DFT results

crystal & symmetry & theory & result \\
\hline
Th$_2$CP & R$\bar{3}$m, No. 166 & PBEsol & logarithmic average phonon frequency ω$_{log}$ 21.9 meV; clean-limit London penetration depth 61 nm; ξ$_0$ (clean limit) 349 nm; relative width of the superconducting gap distribution on the Fermi surface 36 %; product λ⟨ω²⟩ of EPC constant and mean square phonon frequency 389 meV² \\
beta-Sn-type InSb & - & PBEsol & logarithmic average phonon frequency ω$_{log}$ 5.9 meV; clean-limit London penetration depth 35 nm; ξ$_0$ (clean limit) 192 nm; relative width of the superconducting gap distribution on the Fermi surface 110 %; product λ⟨ω²⟩ of EPC constant and mean square phonon frequency 68 meV² \\
CoTe2 & Pnnm & PBEsol & logarithmic average phonon frequency ω$_{log}$ 15.6 meV; clean-limit London penetration depth 60 nm; ξ$_0$ (clean limit) 1639 nm; product λ⟨ω²⟩ of EPC constant and mean square phonon frequency 129 meV² \\
Ba$_2$CuSi & P6$_3$/mmc, No. 194 & PBEsol & logarithmic average phonon frequency ω$_{log}$ 9.5 meV; clean-limit London penetration depth 97 nm; ξ$_0$ (clean limit) 192 nm; relative width of the superconducting gap distribution on the Fermi surface 124 %; product λ⟨ω²⟩ of EPC constant and mean square phonon frequency 151 meV² \\